{"formula": "Heusler TiFe2Sn", "sg": "Fm-3m", "xc": "HSEsol", "calculated lowest direct bandgap [eV]": 1.520}
{"formula": "copper zinc tin sulphide", "sg": "I-42m", "case": "+0.75% uniaxial strain parallel to [100]", "xc": "r2SCAN", "minimum optical phonon frequency ω_min at the Γ point (imaginary modes negative) [cm-1]": 74.73}
{"formula": "chromium oxide bromide", "sg": "Pmmn", "xc": "r2SCAN+U+rVV10", "TMF [K]": 116, "Weiss temperature θW [K]": 116, "magnon bandwidth [meV]": 36}
{"formula": "Fm-3m CaSe(100) on Fd-3m Ge(100)", "xc": "r2SCAN+rVV10 with HSE06 band edges", "ΔEv (CaSe relative to Ge) [eV]": -1.80, "ΔEc (CaSe relative to Ge) [eV]": 0.377}